When CuRh5 (space group #164) is calculated with r2SCAN, for the best-conducting or the mean polarisation, the energy of the lowest plasmon for the best-conducting or the mean polarisation is 9.44 eV.
When a neutral vacant N site (VN) (site 1 of 3) in Al2As5Ga6N3 (space group #1) (32-atom cell, from the pure elements) is calculated with PET-OMat-S (machine-learned potential), the formation energy is 1.5 eV.
When CaIn6Te10 (space group #5) is calculated with r2SCAN+rVV10, the energy above hull is 6 meV/atom, the cohesive energy is 3.13 eV/atom, the density is 5.41 g/cm³ and the formation energy with spin-orbit coupling is -0.586 eV/atom.
When In2O3–Al2O3–Ga2O3–SnO2 glass (57.9 mol% In2O3, 15 mol% Al2O3, 14 mol% Ga2O3, 13.1 mol% SnO2) is calculated with r2SCAN+rVV10 (remark: a learned potential made the glass), the electronic dielectric constant is 4.08 and the static dielectric constant is 14.4.
We ran r2SCAN+U on Ca3CoO6Zn (space group #15) and found that its formation energy is -2.4 eV/atom.
When glassy Co70B30 is calculated with DFT (r2SCAN) (remark: a learned potential made the glass), the density is 8.08 g/cm³.
We ran DFT (r2SCAN) on BrFOPb2 (space group #67) and found that its mean Bader charge (Pb) is 1.38 e, its mean Bader charge (O) is -1.24 e, its mean Bader charge (Br) is -0.72 e and its mean Bader charge (F) is -0.81 e.
We ran GAM on Fe2Ge2La (space group #139) and found that its lowest optical phonon at the zone centre (negative if imaginary) is 118.3 cm⁻¹.
When K2Np3O12Sc (space group #12) is calculated with r2SCAN+U, the mean Bader basin volume (K) is 24.1 Å³, the mean Bader basin volume (Sc) is 8.4 Å³, the mean Bader basin volume (Np) is 13.8 Å³ and the mean Bader basin volume (O) is 17.1 Å³.
We ran DFT (r2SCAN) on AuCr2HS4 (space group #187) and found that its net magnetic moment is 0.0 μB/atom.
When mullite-type Al4Bi2O9 (temperature: 300, mass of: Bi, mass: 40.0) is calculated with Boltzmann equation in r2SCAN, with Bi's mass set to 40, the share of the lattice thermal conductivity that is tunnelling between modes at 300 K by the Boltzmann equation in r2SCAN, with one element's mass changed is 5.86 %, the share of the heat-carrying phonons' scattering that is by four-phonon collisions at 300 K by the Boltzmann equation in r2SCAN, with one element's mass changed is 4.8 %, the free path beyond which half of the heat is carried at 300 K by the Boltzmann equation in r2SCAN, with one element's mass changed is 68.6 nm, the lattice thermal conductivity along a at 300 K by the Boltzmann equation in r2SCAN, with one element's mass changed is 8.45 W/(m K), the lattice thermal conductivity along b at 300 K by the Boltzmann equation in r2SCAN, with one element's mass changed is 10.81 W/(m K) and the lattice thermal conductivity along c at 300 K by the Boltzmann equation in r2SCAN, with one element's mass changed is 12.21 W/(m K).
When Y4In2O (space group I4/mmm) is calculated with DFT (PBEsol), the formation energy is -1.2 eV/atom.
We ran r2SCAN+rVV10 on P63/mmc Ti2AlN(0001) on top of R-3m B6O(10-11) and found that its shortest distance across is 2.28 Å and its interface dipole is 0.70 eV.
When the (102) surface plane of defect chalcopyrite Ga2MnS4 (Ga2MnS4 termination above Ga2MnS4, from the bulk band edges) is calculated with DFT (r2SCAN), the surface ionization energy is 6.6 eV.
When Fm-3m Pt(100) on top of I41/a SrZnF4(001) is calculated with r2SCAN+rVV10 (remark: this method failed a lab check: work of separation), the work of separation is 0.570 J/m².
When a Sb dopant on a Te site (SbTe) in ordered ZnTe0.5Se0.5 (space group #115) is calculated with r2SCAN+rVV10, against HSE06's band edges, the defect's acceptor level, above the valence-band top is 0.66 eV and the defect's deepest level, from the nearer band edge is 0.66 eV.